First-principles data

compound; space group; method; result
tetragonal Ca4 N1 Sb2; No. 139; r²SCAN+rVV10; "unit cell volume 360.8 Å³; number of atoms in the cell 14; volume per atom 25.77 Å³"
Pb3SiGe4; R3m; r²SCAN+SOC; "unit cell volume (hexagonal axes) 678.5 Å³; number of atoms in the cell 24"
cubic C6 Co1 Cs2 N6 Na1; No. 225; DFT-r2SCAN; unit cell volume (Z = 4) 1279 Å³
RbBiSiS4; P21/c; DFT-r2SCAN; "unit cell volume 764.1 Å³; number of formula units Z 4"
orthorhombic Ag1 Cl1 Rb2; No. 63; SevenNet-0 (machine-learned potential); unit cell volume (16 atoms) 693.4 Å³
orthorhombic Ge2 Pd1 Pt1 Zr2; No. 26; MACE-MPA-0 (machine-learned potential); "unit cell volume 208.3 Å³; number of atoms in the cell 12"
orthorhombic B2 Cs1 Nb1 O6; No. 31; r²SCAN+rVV10; "unit cell volume 289.8 Å³; number of formula units Z 2"
tetragonal ordered Ba₀.₅Sr₀.₅TiO₃; No. 123; DFT-PBEsol; "unit cell volume 121.4 Å³; number of atoms in the cell 10"
Tb2IrAl4Si2; I4/mmm; DFT-PBE; unit cell volume (Z = 2) 343.1 Å³
tetragonal Hf4 N4 Nb1; No. 87; DFT-PBEsol; "unit cell volume 222.3 Å³; number of atoms in the cell 18; volume per atom 12.35 Å³"
rhombohedral La1 Mg2 O6 Sb1; No. 148; DFT-PBEsol; unit cell volume (hexagonal axes, 30 atoms) 386.8 Å³
tetragonal Ba1 Ni1 S2; No. 129; DFT (LDA); unit cell volume (8 atoms) 161.7 Å³